DFT results

When ThI3Cl in P-1, No. 2 is calculated with HSE06, the theoretical minimum direct energy gap is 3.40 eV.

When Mn$_{2}$TlAsTe in Cmcm is calculated with HSE06, the theoretical minimum direct energy gap is 1.41 eV.

We ran r2SCAN+rVV10 on Ca5SiSb2 in P-3m1 and found that its volume is 33.7 Å^3/atom.

We ran G0W0 with the Bethe-Salpeter equation (from r2SCAN) on KCdCl$_{3}$ in R$\bar{3}$ and found that its theoretical E$_{g}$^opt (G0W0+BSE) is 5.62 eV, its lowest zero-momentum exciton energy E$_{X}$ (G0W0/BSE) is 5.68 eV and its theoretical binding energy of the exciton associated with the optical gap is 1.03 eV.

When Y$_{2}$Zr$_{2}$TcH$_{6}$ in I4/mmm is calculated with r2SCAN with the coupling to phonons, the Sommerfeld constant γ from r2SCAN is 6.42 mJ/(mol K²).

We ran r2SCAN+rVV10 on Rb2PdI5 in P4/mmm, No. 123 and found that its volume is 41.4 Å^3/atom.

We ran PBEsol on a (100) slab of Ta$_{5}$NbC$_{6}$ in C2/m (9.4 Å film) and found that its surface energy per unit area is 3.62 J/m^2.

We ran PBEsol on AuGa$_{2}$ in Fm$\bar{3}$m and found that its enthalpy of formation is -0.25 eV/atom.